We ran r2SCAN on PtIr7Ge7Si (Cm, monoclinic) and found that its unit cell volume is 496.3 Å³ and its number of atoms in the cell is 32.
When MnFe3Si4 (manganese iron silicide) (R3, rhombohedral) is calculated with r2SCAN, the unit cell volume (hexagonal axes, Z = 3) is 266.9 Å³.
When Ga2AlSb3 (gallium aluminum antimonide) (P3m1, trigonal) is calculated with PBEsol, the unit cell volume (6 atoms) is 173.0 Å³.
We ran LDA on YB2C2 (I4/mcm) and found that its unit cell volume (20 atoms) is 195.2 Å³.
When Sc2PSb (P4/mmm, tetragonal) is calculated with TM, the unit cell volume (4 atoms) is 86.87 Å³ and the volume per atom is 21.72 Å³.
When Ni2Si (nickel silicide) (P-62m, hexagonal) is calculated with PBEsol, the unit cell volume (Z = 3) is 95.93 Å³.
We ran r2SCAN on InZr5S8 (indium zirconium sulfide) (C2/m, monoclinic) and found that its unit cell volume is 618.5 Å³ and its number of formula units Z is 2.
We ran PET-OMAD-S (machine-learned potential) on In2Al2SeS3 (C2/m, monoclinic) and found that its unit cell volume is 827.8 Å³ and its number of atoms in the cell is 32.
When C17H15BrF3NO3 (P21, monoclinic) is calculated with r2SCAN+rVV10, the unit cell volume is 833.6 Å³ and the number of atoms in the cell is 80.
When K2NiPdF6 (potassium nickel palladium fluoride) (C2/m, monoclinic) is calculated with r2SCAN+U, the unit cell volume (Z = 4) is 572.0 Å³.
When Zr3Ru4Zn (P4/mmm) is calculated with r2SCAN, the unit cell volume (8 atoms) is 130.6 Å³.
We ran r2SCAN on K6CoSe4 (potassium cobalt selenide) (P63mc, hexagonal) and found that its unit cell volume (Z = 2) is 705.5 Å³.
We ran optB88-vdW on Ta2HfNbCo6Al2 (P3m1, trigonal) and found that its unit cell volume is 161.2 Å³, its number of atoms in the cell is 12 and its volume per atom is 13.43 Å³.
We ran HSE06 on TlIO4 (I41/a, tetragonal) and found that its unit cell volume is 471.0 Å³ and its number of atoms in the cell is 24.
When Sr2Ni2Ru2SiGe3 (C2, monoclinic) is calculated with PET-OMat-S (machine-learned potential), the unit cell volume is 370.7 Å³, the number of formula units Z is 2 and the volume per atom is 18.54 Å³.
When chalcopyrite BeGeP2 is calculated with r2SCAN+rVV10, the unit cell volume (16 atoms) is 277.6 Å³.
We ran HSE06 on Cu2SiO3 (Cmc21, orthorhombic) and found that its unit cell volume is 303.6 Å³ and its number of atoms in the cell is 24.
When Ti16O31 (titanium oxide) (Cm, monoclinic) is calculated with r2SCAN+U, the unit cell volume (Z = 2) is 1016 Å³ and the volume per atom is 10.81 Å³.
We ran MACE-MPA-0 (machine-learned potential) on K2WO4 (potassium tungsten oxide) (C2/m, monoclinic) and found that its unit cell volume (Z = 4) is 555.1 Å³.
We ran r2SCAN+rVV10 on CuSnPTe (R3m, rhombohedral) and found that its unit cell volume (hexagonal axes, Z = 3) is 304.7 Å³.
We ran LDA on TaNbO5 (Pmn21) and found that its unit cell volume is 189.4 Å³ and its number of formula units Z is 2.
When Cs2NbOBr5 (I4mm) is calculated with r2SCANh, the unit cell volume is 629.3 Å³, the number of atoms in the cell is 18 and the volume per atom is 34.96 Å³.
We ran r2SCAN on Ge3Si7 (I-4m2, tetragonal) and found that its unit cell volume is 417.1 Å³ and its number of formula units Z is 2.
When intermetallic V3Mo2Cr2 (C2/m, monoclinic) is calculated with r2SCAN, the unit cell volume is 192.5 Å³, the number of formula units Z is 2 and the volume per atom is 13.75 Å³.